Computed values

Compound	Symmetry	Case	Functional	Remark	Thermopower at 900 K for a doping level of 1e+18 cm⁻³ [μV/K]	Thermopower at 900 K for a doping level of 1e+19 cm⁻³ [μV/K]	Thermopower at 900 K for a doping level of 1e+20 cm⁻³ [μV/K]	Thermopower at 900 K for a doping level of 1e+21 cm⁻³ [μV/K]
GeSe3Si	C2/m	p-type conduction	r2SCAN with spin–orbit coupling	The undoped crystal's own electrons and holes change the coefficient by 10 μV/K or more up to 10¹⁸ per cm³ at 900 K, and the second set's often at heavier doping and lower temperature too. Those values hang on the gap, and on giving electrons and holes the same relaxation time. r2SCAN usually makes a gap too narrow. HSE06 gives these bands a gap of 1.55 eV	602	469	272	74